Computed values

At the PET-OMat-S (machine-learned potential) level, matlockite PbFCl shows a unit-cell volume of 126.7 Å³ and a number of atoms in the cell of 6.
According to r²SCAN+rVV10, monoclinic Hg(BF4)Cl [No. 12] has a unit-cell volume (28 atoms) of 449.1 Å³.
According to MS1, Zn2SnGePAs3 [P1] (remark: doubtful: the cell isn't fully relaxed) has a unit-cell volume (8 atoms) of 187.1 Å³.
According to PET-OMat-S (machine-learned potential), CdSe [P6222] has a unit-cell volume (6 atoms) of 159.1 Å³.
According to DFT (PBE), Cr [Im-3m] (remark: doubtful) has a unit-cell volume (2 atoms) of 23.09 Å³.
According to DFT (r2SCAN), B2 RuGa [No. 221] has a unit-cell volume of 26.94 Å³, a number of formula units Z of 1 and a volume per atom of 13.47 Å³.
At the DFT (r2SCAN) level, monoclinic CaBi2ZrS6 [No. 5] shows a unit-cell volume (Z = 2) of 533.6 Å³.
At the PET-OMAD-S (machine-learned potential) level, NiAs-type IrSn [No. 194] shows a unit-cell volume (4 atoms) of 76.62 Å³.
According to r²SCAN+rVV10, orthorhombic Cs2Pt3Se4 [No. 69] has a unit-cell volume of 1026 Å³ and a number of atoms in the cell of 36.
At the DFT (r2SCAN) level, cubic Cs2CaMgF6 [No. 225] shows a unit-cell volume (40 atoms) of 652.8 Å³.
At the rMS-RPBEl level, tetragonal V2CuAl [No. 123] shows a unit-cell volume of 52.99 Å³, a number of formula units Z of 1 and a volume per atom of 13.25 Å³.
At the MACE-MPA-0 (machine-learned potential) level, cubic germanium monoselenide shows a unit-cell volume (Z = 4) of 181.5 Å³.
At the DFT (r2SCAN) level, rhombohedral In3GaAs4 [No. 160] shows a unit-cell volume (hexagonal axes, 24 atoms) of 649.9 Å³.
According to PET-OMat-S (machine-learned potential), tetragonal Zr2IrPd3Si4 [No. 115] has a unit-cell volume (10 atoms) of 160.8 Å³.
At the PET-MAD-S 1.6 (machine-learned potential) level, trigonal Pb2HgS2Se [No. 156] shows a unit-cell volume (Z = 1) of 154.2 Å³.
According to r²SCAN+rVV10, tetragonal BiSc4Te3 [No. 139] has a unit-cell volume (Z = 2) of 408.8 Å³.